First-principles data

crystal & symmetry & theory & conduction-band effective mass [m_e] \\
\hline
Ba$_3$Sc$_2$WO$_9$ & P$\bar{3}$m1 & r2SCAN+D3(BJ) & 0.82 \\
Ba$_4$Ir$_3$O$_{10}$ & P2$_1$/c & HSE06 hybrid DFT & 3.60 \\
TiPt$_2$S$_6$ & R$\bar{3}$ & r2SCAN+D3(BJ) & 1.44 \\
RbNa$_2$MnS$_4$ & I$\bar{4}$2m & r2SCAN+rVV10 & 2.70 \\
C$_{27}$H$_{41}$NO$_8$S & P1 & r2SCAN+rVV10 & 11.00 \\
KCu$_2$P & I4$_1$/amd & r2SCAN meta-GGA & 0.23 \\
K5AgO2Te & P4/mmm & r2SCAN+rVV10 & 1.20 \\
Ba$_2$AuS$_2$Br & R$\bar{3}$m & SCAN & 0.74 \\
HfPt$_2$Se$_6$ & C2/m & rev-vdW-DF2 & 0.57 \\
Al2TeO6 & P-31m & DFT (PBEsol) & 0.31 \\
BiCuSe$_2$ & Pnma & r2SCAN+rVV10 & 0.46 \\
orthorhombic Li5AlCl8 & Cmmm, orthorhombic & r2SCAN meta-GGA & 0.99 \\